Simulation summary

## hexagonal VCsCl₃ in P6₃/mmc, ε_biax = +1% in the (0001) plane
M06-SX results
remark: doubtful: the run may have ended in a false, metastable or unconverged electronic or spin state
net magnetization: 0.50 μB per atom

## tetragonal Mn₅Nb₂Ti₃ in P4/mmm
r²SCAN results
net magnetization: 0.24 μB per atom

## monoclinic NiCu₃Br₈ in C2/m
r2SCAN+U+rVV10 results
net magnetization: 0.00 μB per atom

## monoclinic Zn₂Ag₂O₅ in C2
r²SCAN results
net magnetization: 0.00 μB per atom